Simulation summary

| Compound | Space group | System | Method | Remark | Total magnetic moment per atom [μ_B/atom] |
|---|---|---|---|---|---|
| Co3IrNi2Ru2 | Pmmm, #47 | (001) in-plane biaxial strain of +0.75% | LDA | - | 0.61 |
| Li3MnO4 | Pmn21 | - | r2SCAN+U | the magnetic order is undecided | 0.25 |
| SbSe4U | C2/m, #12 | - | r2SCAN+rVV10 | - | 0.00 |
| La6ScIn | P4/mmm | - | r²SCAN | - | 0.00 |
| S6Sc3Y | Ia-3, #206 | - | r²SCAN | - | 0.00 |
| scheelite-type silver perrhenate | - | - | r²SCAN | - | 0.00 |
| Br10CoSc6 | P-1, #2 | - | r2SCAN+rVV10 | - | 0.00 |
| MnO8Sr6 | Fm-3m, #225 | - | r2SCAN+U | - | 0.00 |
| AgSnF6 | P-1 | - | r²SCAN | - | 0.00 |
| Ca5NpN5 | C2/m | - | r²SCAN | - | 0.00 |
| BeYZn4 | P-6m2, #187 | - | r²SCAN | - | 0.00 |
| SSc2 | P4/nmm, #129 | - | r²SCAN | - | 0.12 |
| CoO8P2Ti | P1, #1 | - | r2SCAN+U | - | 0.08 |
| ordered Ga0.75Al0.25 | Pm-3m, #221 | - | r²SCAN | - | 0.00 |
| MnPdSi2Y | - | (100) slab, thickness t ≈ 8 Å | HSE06 | - | 0.82 |
| AsEuKO4 | P21/m, #11 | - | r²SCAN | - | 1.00 |
| Ca3RhBi3 | C2/m | - | r2SCAN+rVV10 | - | 0.00 |
| Ge2MnRe | R3, #146 | - | r²SCAN | - | 0.00 |
| Mn3O6Re | P21/c, #14 | - | TASK | not the ground state; doubtful: the cells may be in different spin or electronic states, so their differences needn't come from the stated change | 1.40 |
| Ca2Cl2Te4Y3 | P-3m1, #164 | - | r2SCAN+rVV10 | - | 0.00 |
| AgAlCd2S4 | I-4, #82 | - | r²SCAN | - | 0.00 |
| Fe2Se4V | C2/m, #12 | - | r2SCAN+rVV10 | - | 0.00 |
| AuTiZn | P-6m2, #187 | - | r²SCAN | - | 0.00 |
| NbO5Sb | C2/c, #15 | - | r2SCAN+rVV10 | - | 0.00 |